Sc$_{3}$PdPt$_{2}$In$_{3}$(10$\bar{1}$0) surface (P$\bar{6}$2m), top layer a half layer of ScPdIn, then In
functional: r2SCAN meta-GGA
work function: 4.05 eV

Hf$_{2}$CuGe$_{4}$(1 1 1) surface (Cmcm)
functional: DFT-LDA
work function: 4.52 eV

LiMg$_{2}$Ni(1 1 1) surface (Fm$\bar{3}$m), spin-restricted
functional: r2SCAN meta-GGA
work function: 3.11 eV

Ni$_{2}$In$_{3}$(11$\bar{2}$0) surface (P$\bar{3}$m1), spin-restricted
functional: r2SCAN meta-GGA
work function: 4.48 eV